Computed values

AgCuIn2Te4 in I-42m; HSE06; cell volume V (16 atoms): 515.7 Å³
Zr-Rh-Co-Al compound ZrRhCoAl in F4̄3m; vdW-DF2 (remark: not the ground state); cell volume V (Z = 4): 255.3 Å³
Ge1 Si3 Sn2 in Cm; PBE; cell volume V (Z = 2): 307.3 Å³
In-Sn-Bi compound InSnBi in I4₁md; r2SCAN+rVV10; cell volume V (Z = 4): 343.2 Å³; volume per atom: 28.60 Å³
Bi4TeSe5 in Cm; r2SCAN+D3(BJ); cell volume V: 607.3 Å³; number of formula units Z: 2
Cl1 Cu1 I1 Na1 in P3m1; PBEsol; cell volume V (4 atoms): 112.3 Å³
olivine-type Cd₂GeO₄ in Pnma; PBEsol; cell volume V (Z = 4): 383.0 Å³
ordered Ge₀.₂₅Si₀.₇₅O₂ in C2/m; PET-OMAD-S (machine-learned potential); cell volume V (24 atoms): 197.6 Å³
Mg-Pt-Pd-Cu compound Mg₄Pt₂PdCu in R3̄m; PET-OMat-S (machine-learned potential); cell volume V (hexagonal axes): 381.3 Å³; number of formula units Z: 3; volume per atom: 15.89 Å³
SnMoO₃ (tin molybdenum oxide) in P2₁/c; r2SCAN+rVV10; cell volume V (20 atoms): 285.0 Å³
W-Rh compound WRh₈ in I4/mmm; MACE-MPA-0 (machine-learned potential); cell volume V: 259.1 Å³; number of formula units Z: 2; volume per atom: 14.40 Å³
V₂MoTiN₄ (vanadium molybdenum titanium nitride) in P6̄m2; r2SCAN+rVV10; cell volume V (8 atoms): 73.55 Å³
As1 Te1 in Fm3̄m; r2SCANh; cell volume V (Z = 4): 203.4 Å³
PtPdSi2 in Pmn21; PET-MAD-S 1.6 (machine-learned potential); cell volume V: 119.3 Å³; number of atoms in the cell: 8
Mn-Ga compound Mn₃Ga in Pm3̄m; PET-OMat-S (machine-learned potential); cell volume V (4 atoms): 48.43 Å³
VMnC in Pna21; r2SCAN; cell volume V: 126.5 Å³; number of atoms in the cell: 12
Zr-Ti-Ag compound ZrTiAg in P4/nmm; MS-B86bl; cell volume V (6 atoms): 114.9 Å³
Hf-Zr-Fe compound Hf₅ZrFe₂ in Cm; PBEsol; cell volume V: 299.8 Å³; number of formula units Z: 2
WC-type VN in P-6m2; r2SCAN+rVV10; cell volume V: 17.01 Å³; number of atoms in the cell: 2
Ba4 Hf1 Nb2 O12 Zr1 in P4/mmm; PBE; cell volume V: 290.0 Å³; number of atoms in the cell: 20; volume per atom: 14.50 Å³
Ba₂NiPdO₆ (barium nickel palladium oxide) in P3̄m1; PBEsol+U; cell volume V: 137.6 Å³; number of atoms in the cell: 10
Y-Au-Ga compound YAuGa in C2/m; r2SCAN+rVV10; cell volume V: 244.3 Å³; number of formula units Z: 4
Ca3LaPd4 in P4/mmm; PBEsol; cell volume V (Z = 1): 173.5 Å³
Nb-Mo compound Nb₅Mo₃ in P4/mmm; mBEEF; cell volume V: 132.8 Å³; number of atoms in the cell: 8
As1 S1 Y1 in Pnma; r2SCAN+rVV10; cell volume V (Z = 4): 247.0 Å³
Ba1 N8 O1 Si6 in Imm2; r2SCAN; cell volume V (32 atoms): 382.1 Å³
Ti-Cr-Mo compound Ti₂CrMo₃ in R3̄m; r2SCAN; cell volume V (hexagonal axes, 18 atoms): 286.1 Å³
ZnSnGe2O7 in C2; r2SCAN; cell volume V (22 atoms): 270.1 Å³
ordered Zr₀.₂₅Hf₀.₇₅O₂ in C222; SevenNet-l3i5+D3(BJ) (machine-learned potential); cell volume V (24 atoms): 339.7 Å³; volume per atom: 14.15 Å³
Ca-Ti-Cu compound CaTi₂Cu₃ in P4/mmm; SevenNet-0 (machine-learned potential); cell volume V: 100.4 Å³; number of formula units Z: 1; volume per atom: 16.73 Å³
Lu₂ScAlO₆ (lutetium scandium aluminum oxide) in P2₁/c; r2SCAN0; cell volume V: 215.2 Å³; number of atoms in the cell: 20
ordered Sn₀.₁Ge₀.₁Si₀.₈ in R3m; PBE; cell volume V (hexagonal axes, 30 atoms): 662.3 Å³